DFT results

compound & symmetry & case & theory & result \\
\hline
IrGa2 & Immm & - & MACE-MPA-0 (machine-learned potential) & Hill-averaged shear modulus G_H 22.20 GPa; E_Hill 62.65 GPa; frequency of the highest optical mode at Γ in the computed cell 190.9 1/cm; ν (Hill average) 0.411; polycrystalline longitudinal elastic wave velocity v_l 3.733 km/s; transverse sound velocity v_t of the polycrystalline aggregate 1.452 km/s \\
B1 yttrium nitride & - & -0.5% equibiaxial strain in (111) & DFT-LDA & E(ε) − E(0) 0.850 meV atom⁻¹; average of the two in-plane principal stresses (tension taken as positive) -1.971 GPa \\
MnICl3 & P21/c & - & r2SCAN+U+rVV10 & nearest-neighbour bond length d(Mn–Cl) 2.26 Å; shortest I–I distance 2.67 Å \\
ordered Cd0.2Zn0.8S0.6Te0.4 & R3m & -0.75% equibiaxial strain in (11-20) & Stillinger-Weber (force field) & lowest zone-center optical phonon frequency (negative if imaginary) 42.35 1/cm \\